Calculated properties

## Ba–O complex in Ga35In1N36
HSE06 momentum matrix elements and transition energies results
radiative capture coefficient for electrons: 1.49 10⁻¹³ cm³/s